Calculated properties

LiCrTcO4 (P21) by r²SCAN+U -> conventional cell volume (Z = 4) 284.8 Å³
CaOs$_{2}$Al$_{3}$ (P4/mmm, #123) by SevenNet-0 (machine-learned potential) -> cell volume (6 atoms) 100.3 Å³, volume per atom 16.71 Å³
Pt$_{2}$Ni$_{3}$ (C2/m, #12) by PET-OMat-S (machine-learned potential) -> unit cell volume (Z = 2) 128.7 Å³, volume per atom 12.87 Å³
ZrPdCuSn (F-43m, #216) by PET-MAD-S 1.6 (machine-learned potential) -> unit cell volume (16 atoms) 274.6 Å³
AgGaTe2 (Pmc21) by HSE06 -> unit cell volume (8 atoms) 248.6 Å³, volume per atom 31.07 Å³
BaPd$_{2}$Al$_{3}$ (P6/mmm, #191) by PET-OMAD-S (machine-learned potential) -> unit cell volume 117.4 Å³, number of atoms in the cell 6
Sb$_{2}$Se$_{2}$Te (R-3m, #166) by LDA -> cell volume (hexagonal axes) 402.7 Å³, number of atoms in the cell 15, volume per atom 26.85 Å³
Fe$_{2}$BeSi (I4/mmm, #139) by r2SCAN -> unit-cell volume 79.12 Å³, number of formula units Z 2, volume per atom 9.890 Å³